Computed values

Formula  Space group  Case  Functional  Remark  Result
Nd3UO6Cl3  P6_3/m, hexagonal  -  DFT (r2SCAN)  -  electron density of states mass 4.5 m_e; effective density of conduction states at 300 K 2.4e+20 per cm³; distance to the next conduction band 0.00 eV; hole mass 1.3 m_e; hole density of states mass 1.2 m_e; effective density of valence states at 300 K 3.5e+19 per cm³
Zr8Al4CN3  P-3m1, trigonal  P_N center (site 2 of 2), sublattice concentration 1/9  hybrid DFT (HSE06)  -  substitution energy 1.84 eV
Zr4CoSi  P4/mcc, tetragonal  -  DFT (r2SCAN)  -  field gradient Vzz (Zr) 6.28 ×10²¹ V/m²; field gradient's asymmetry (Zr) 0.70; quadrupole coupling size (Zr) 26.7 MHz; highest NQR line (Zr) 7.43 MHz; field gradient Vzz (Co) -3.50 ×10²¹ V/m²; field gradient's asymmetry (Co) 0.00
Ti2VRh  P4/mmm, tetragonal  -  DFT (r2SCAN)  -  mean Bader basin volume (Ti) 11.0 Å³; mean Bader basin volume (V) 16.9 Å³; mean Bader basin volume (Rh) 21.1 Å³
NaH3As2O7  C2/m  -  DFT (r2SCAN)  -  field gradient Vzz (Na) -0.93 ×10²¹ V/m²; field gradient's asymmetry (Na) 0.39; quadrupole coupling size (Na) 2.33 MHz; highest NQR line (Na) 1.20 MHz
CdSb (cadmium monoantimonide)  Pbca, orthorhombic  -  r²SCAN+rVV10  -  bulk modulus 50 GPa
Cd5SSe3Te  Imm2  -  DFT-PBEsol  -  lowest optical phonon at the zone centre (negative if imaginary) 29.39 cm⁻¹; mean lattice thermal conductivity at 300 K 4.181 W/(m K); mean lattice thermal conductivity at 300 K with a single isotope of each element 4.239 W/(m K)
a-In–Sn–Ga–O (19.9 at.% In, 12.7 at.% Sn, 4.9 at.% Ga and 62.5 at.% O)  -  -  r²SCAN+rVV10  a learned potential made the glass  density 6.57 g/cm³
SrMg2Zr2O7  Imm2, orthorhombic  -  DFT (r2SCAN)  -  volume 12.6 Å³/atom
Zn3TeSe2  Cc, monoclinic  -  r²SCAN+rVV10 and r²SCAN  -  largest longitudinal e 0.01 C/m²; largest longitudinal d 0.1 pC/N; largest shear d 0.2 pC/N; size of hydrostatic d 0.1 pC/N; largest longitudinal g 0.9 mV m/N; largest thickness coupling k2 0.0 %
MnPd5Zn4  P4/mmm  -  DFT (r2SCAN)  -  field gradient Vzz (Mn) -2.10 ×10²¹ V/m²; field gradient's asymmetry (Mn) 0.00; quadrupole coupling size (Mn) 16.7 MHz; highest NQR line (Mn) 5.02 MHz
Pbcn FeAl3Si2(110) on Pnnm CaCl2(110)  -  -  r²SCAN+rVV10  this method failed a lab check: work of separation  work of separation 0.37 J/m²
Ga5P3Te2S  Pmm2, orthorhombic  -  DFT (r2SCAN)  -  electron Frohlich coupling 0.247; electron polaron binding 7.9 meV; electron polaron mass 0.21 m_e; hole Frohlich coupling 0.437; hole polaron binding 15 meV; hole polaron mass 0.58 m_e
TiPd2  I4/mmm  -  DFT (r2SCAN)  elastically unstable  elastic constant (C11) 170 GPa; elastic constant (C12) 222 GPa; elastic constant (C13) 143 GPa; elastic constant (C33) 240 GPa; elastic constant (C44) 73.1 GPa; elastic constant (C66) 101 GPa
LaNiGa2  Cmmm  Ga and Ni on each other's sites, charge: 0  DFT (r2SCAN)  -  energy to exchange two nearby atoms 0.92 eV
UNi2Ge2  I4/mmm, tetragonal  -  DFT (r2SCAN)  -  quadrupole coupling size (Ge) 39.2 MHz; highest NQR line (Ge) 6.53 MHz
Y3AgGa2  P-3m1, trigonal  -  DFT (r2SCAN)  -  plasma frequency 2.38 eV; rms Fermi velocity 3.01 ×10⁵ m/s; resistivity times mean free path 28.7 ×10⁻¹⁶ Ω m²; lowest plasma frequency 2.14 eV; highest plasma frequency 2.49 eV; resistivity times mean free path along best axis 26.3 ×10⁻¹⁶ Ω m²
Sr2FeF6  P2_1/c, monoclinic  -  r²SCAN+U  -  field gradient Vzz (Sr) -4.11 ×10²¹ V/m²; field gradient's asymmetry (Sr) 0.59; quadrupole coupling size (Sr) 30.3 MHz; highest NQR line (Sr) 4.90 MHz; field gradient Vzz (Fe) 16.9 ×10²¹ V/m²; field gradient's asymmetry (Fe) 0.18
Co2Ge3O8  C2/m, monoclinic  (100) slab, film 4.8 angstroms in thickness  PBEsol+DMFT  -  largest lasting moment of a d shell in the paramagnet 2.875 μB; largest instantaneous moment of a d shell 2.897 μB
MnPd3O6  Cmmm, orthorhombic  -  r²SCAN+U  -  energy above hull 13 meV/atom; density 6.99 g/cm³
Cd2HgS2Te  I-4m2, tetragonal  -  hybrid DFT (HSE06)  -  formation energy -0.51 eV/atom
titanium nitride (001) on top of N-terminated tungsten carbide-type tantalum nitride (0001)  -  -  r²SCAN+rVV10  -  work of separation 3.64 J/m²; work of adhesion (at most twice the metal's surface energy) 3.56 J/m²; contact angle 0 degrees; spacing 1.91 Å
BaZnCoF6  C2/c  -  r²SCAN+U  -  elastic constant (C44) 30.7 GPa; elastic constant (C55) 30.3 GPa; elastic constant (C66) 20.8 GPa; elastic constant (C15) 12.5 GPa; elastic constant (C25) -13.3 GPa; elastic constant (C35) -1.1 GPa
ordered Ga0.2Al0.8P0.8As0.2  Imm2, orthorhombic  (010) slab, film 9.7 angstroms in thickness  hybrid DFT (HSE06)  -  surface ionization energy 5.79 eV
Pt5PdS12  C2/m  -  HSE06+D3(BJ)  -  computed smallest direct gap 1.391 eV
ordered ZnSn0.5Si0.5As2  I-4, tetragonal  holes  HSE06 + spin-orbit coupling  -  highest power factor over relaxation time (300 K) 8.5 ×10¹⁰ W/(m K² s); highest power factor over relaxation time (600 K) 31 ×10¹⁰ W/(m K² s); highest power factor over relaxation time (900 K) 60 ×10¹⁰ W/(m K² s)
GaSi3C3N  Pm, monoclinic  O_i center  DFT (r2SCAN)  with the framework broken  binding energy of one added O atom -0.38 eV
InAuSb2  Pmm2  on the lattice of InGaSb2  hybrid DFT (HSE06)  doubtful: the cells may differ in a second way, such as a distortion that only some of them made, so their differences needn't come from the stated change; without LO-TO splitting  highest zone-center phonon frequency 122 cm-1
Mo2CoNi2Si4  P-3m1, trigonal  (11-20) slab, film 7.5 angstroms in thickness  optPBE-vdW  doubtful: it includes the strain energy of another functional's geometry  surface energy 1.83 J/m2
NaFeBr3  Ama2  -  r²SCAN+U+rVV10  -  formation energy -1.15 eV/atom
InAlS3  Cmc2_1, orthorhombic  holes  r²SCAN + spin-orbit coupling  -  Seebeck coefficient at 600 K (doping 1e+18 per cm³) 703 μV/K; Seebeck coefficient at 600 K (doping 1e+19 per cm³) 505 μV/K; Seebeck coefficient at 600 K (doping 1e+20 per cm³) 311 μV/K; Seebeck coefficient at 600 K (doping 1e+21 per cm³) 136 μV/K
Li2ZnBr2I2  P1  +2% uniaxial strain along [010]  DFT-PBEsol  -  hole mass (harmonic mean over directions) 1.001 m_e; energy relative to the unstrained cell 0.368 meV/atom; uniaxial stress, positive in tension 0.202 GPa